rev-vdW-DF2 gives the hafnium tantalum telluride HfTaTe4 (space group P2/m) a unit cell volume of 168.4 Å³ and a number of formula units Z of 1.

DFT (r2SCAN) predicts that the titanium ruthenium oxide Ti3Ru2O11 (space group C2/c) has a unit-cell volume of 672.0 Å³ and a number of atoms in the cell of 64.

hybrid DFT (HSE06) predicts that the mercury zinc telluride Hg3ZnTe4 (space group I-42m) has a conventional cell volume of 537.4 Å³ and a number of formula units Z of 2.

DFT (r2SCAN) predicts that Ag2AuTlTiO4 (space group P-42m) has a unit cell volume of 178.2 Å³, a number of formula units Z of 1 and a volume per atom of 19.80 Å³.

DFT (PBEsol) predicts that the Hf-Ga compound HfGa (space group Cmcm) has a cell volume (Z = 4) of 145.0 Å³ and a volume per atom of 18.12 Å³.

SevenNet-0 (machine-learned potential) predicts that monoclinic indium niobate has a volume of the conventional unit cell (Z = 2) of 151.6 Å³.

r2SCAN+D3 gives Zn2MoO7Se (space group P21) (remark: D3 may have made this false) a unit cell volume (Z = 2) of 299.0 Å³.

DFT (r2SCAN) gives Ta3Al (space group Pm-3n) a unit-cell volume of 139.0 Å³ and a number of formula units Z of 2.

PET-OMat-S (machine-learned potential) predicts that Hg4Mg2S3Te3 (space group P3m1) has a cell volume (12 atoms) of 365.8 Å³.

DFT-LDA gives the strontium hafnium niobium oxide Sr2HfNbO6 (space group P4/mmm) a volume of the conventional unit cell of 130.6 Å³ and a number of formula units Z of 1.

DFT (r2SCAN) predicts that the sodium barium lutetium fluoride NaBaLuF6 (space group P312) has a unit cell volume (9 atoms) of 161.5 Å³ and a volume per atom of 17.94 Å³.

r2SCAN+rVV10 predicts that RbScOCN2 (space group P4/nmm) has a unit-cell volume of 213.1 Å³ and a number of atoms in the cell of 12.

DFT-LDA gives Al2SeS (space group P3m1) a cell volume of 178.4 Å³ and a number of atoms in the cell of 8.

DFT (r2SCAN) predicts that the scandium magnesium gallium silicide Sc2MgGaSi (space group Pmc21) has a unit-cell volume (Z = 2) of 192.3 Å³.

DFT (r2SCAN) predicts that ZnB4S7 (space group C2) has a volume of the unit cell of 358.8 Å³ and a number of atoms in the cell of 24.

DFT (r2SCAN) gives the Pd-Cu-Sn compound Pd5Cu10Sn3 (space group I4mm) a conventional cell volume of 515.5 Å³ and a number of formula units Z of 2.

hybrid DFT (HSE06) gives the manganese beryllium zinc oxide MnBeZn2O4 (space group I-42m) a conventional cell volume of 170.6 Å³ and a number of atoms in the cell of 16.

DFT (r2SCAN) gives the chromium vanadium sulfide Cr3VS6 (space group Imm2) a unit cell volume of 1504 Å³ and a number of formula units Z of 8.

DFT (PBE) predicts that TiGa8 (space group I4/mmm) has a unit cell volume (18 atoms) of 317.4 Å³.

DFT (PBE) gives sodium tetrathiostannate (space group P-421c) a cell volume V (18 atoms) of 441.0 Å³.

DFT-LDA gives the cesium gold bromide Cs2AuBr (space group P4/mmm) a unit cell volume of 131.8 Å³, a number of atoms in the cell of 4 and a volume per atom of 32.94 Å³.

DFT (PBEsol) predicts that the Ca-Co-Sn compound CaCo4Sn6 (space group I-42m) has a conventional cell volume (22 atoms) of 407.1 Å³.

hybrid DFT (HSE06) gives the Ir-Ga-Zn compound Ir4Ga3Zn (space group P4/mmm) a volume of the conventional unit cell (Z = 1) of 109.6 Å³.

DFT (PBEsol) predicts that the tantalum niobium silicide TaNbSi4 (space group P2) has a cell volume (18 atoms) of 258.8 Å³.

hybrid DFT (HSE06) gives the Pt-Sn compound PtSn2 (space group Pnnm) a unit cell volume (6 atoms) of 139.4 Å³.

DFT (r2SCAN) gives ScAsSe (space group P4/nmm) a volume of the conventional unit cell of 117.5 Å³ and a number of formula units Z of 2.

DFT-LDA predicts that GaScCO (space group P63mc) has a unit-cell volume (8 atoms) of 93.20 Å³.

DFT (r2SCAN) gives bismuth pentafluoride (space group I4/m) a cell volume V (12 atoms) of 179.6 Å³.

MS1 predicts that CaHfZrIr2 (space group I-4m2) has a cell volume V (Z = 2) of 219.1 Å³.

revTPSS predicts that barium hexafluorotitanate (space group Fm-3m) has a unit cell volume (32 atoms) of 723.2 Å³.

DFT (r2SCAN) predicts that TiAu2 (space group I4/mmm) has a volume of the conventional unit cell (6 atoms) of 101.2 Å³.

r2SCAN+U predicts that the lanthanum nickel titanium oxide La2NiTiO6 (space group P-1) has a unit cell volume of 489.2 Å³, a number of formula units Z of 4 and a volume per atom of 12.23 Å³.